Simulation summary

PrNdTe2 in R-3m, rhombohedral was studied in r2SCAN+rVV10, where its intermediate principal plasma energy normalized to the largest equals 1, its flat-surface solar absorptance equals 42 %, its LSPR quality factor −ε′/ε″ (λ = 800 nm) equals 3.15, its R at 800 nm equals 82 % and its ΔR between polarizations at 800 nm equals 0 points.

Mn2CoGa in Imm2 was studied in r²SCAN, where its intermediate principal plasma energy normalized to the largest equals 0.64, its flat-surface solar absorptance equals 44 %, its visible light transmission (VLT) at 10 nm film thickness equals 17 %, its LSPR quality factor −ε′/ε″ (λ = 633 nm) equals 0.00, its R at 633 nm equals 57 % and its ΔR between polarizations at 633 nm equals 7 points.

Na3Li3Ge2 in P6_3/mcm, hexagonal was studied in r²SCAN, where its intermediate principal plasma energy normalized to the largest equals 0.23, its flat-surface solar absorptance equals 33 %, its visible light transmission (VLT) at 10 nm film thickness equals 37 %, its LSPR quality factor −ε′/ε″ (λ = 532 nm) equals 0.56, its R at 532 nm equals 63 % and its ΔR between polarizations at 532 nm equals 25 points.

Within r²SCAN, NiPt3Si4 in P2_1/m, monoclinic is found to have an intermediate principal plasma energy normalized to the largest of 0.97, a flat-surface solar absorptance of 50 %, a visible light transmission (VLT) at 10 nm film thickness of 29 %, a LSPR quality factor −ε′/ε″ (λ = 300 nm) of 0.00, a R at 300 nm of 42 % and a ΔR between polarizations at 300 nm of 5 points.